Co4InAlO7 [P63/mmc] by r2SCAN => magnetic moment 0.00 μB per formula unit
Ti6Al2C [Fm-3m] by WC => total spin moment 1.33 μB per formula unit
FePt2Ni [P4/mmm] by LAK => magnetic moment 5.28 μB per formula unit
RuPt2Sb2As2Te2 [Pbca] by r²SCAN+rVV10 => total magnetic moment 0.00 μB per formula unit
Zr3O [Pnna] by r2SCAN => magnetic moment per formula unit 0.00 μB
PbSn2As2 [R-3m] by r²SCAN+rVV10 => total moment μ_tot 0.00 μB per formula unit
Tl3Y2CrSe6 [C2/m] by r²SCAN+rVV10 => total spin moment per formula unit 0.00 μB
CdZnSn2O6 [P-1] by r2SCAN => total magnetic moment 0.00 μB per formula unit
SrCaFe2As2F2 [P4mm] by r2SCAN => net magnetic moment 0.00 μB per formula unit
Mn2CoAl [F-43m] by HSE06 => total moment μ_tot 8.09 μB per formula unit
diplatinum silicide [I4/mmm] by r²SCAN+rVV10 => net moment 0.00 μB/formula unit
Pd2Se3 [Pmmn] by r2SCAN => total spin moment 0.00 μB/formula unit
NaOs2O2Br6 [Immm] by optB86b-vdW => magnetic moment per formula unit 0.00 μB
sodium tetraiodoaluminate [P-42c] by PBE => magnetic moment 0.00 μB/formula unit
Ti4Nb2AgHg [Pmmm] by r²SCAN+rVV10 (remark: the magnetic order is undecided) => total spin moment 0.00 μB per formula unit
NiSnTeO6 [P-31c] by HSE06 (remark: the magnetic order is undecided) => net magnetic moment 0.00 μB per formula unit
Ca4U2O9 [P-3c1] by r²SCAN+U => total magnetic moment 0.00 μB per formula unit
TaW7Se16 [P-6m2] by r²SCAN+rVV10 => total spin moment 0.00 μB per formula unit
Sc5Pt2Au3Sn3Bi2 [Imm2] by HSE06 => net moment m per formula unit 0.00 μ_B
Mg2NiO4 [P4122] by r2SCAN => total magnetic moment per formula unit 0.00 μB
magnesium monoiodide [P63/mmc] by r²SCAN+rVV10 => total spin moment per formula unit 0.00 μB
Nd2S3 [Pnma] by r2SCAN (remark: 4f moments left out) => magnetic moment per formula unit 0.00 μB
EuNi2As2 [I4/mmm] by r2SCAN => magnetic moment 0.00 μB per formula unit
trigonal Bi2Ge2Te5 by rev-vdW-DF2 => net magnetic moment 0.00 μB/formula unit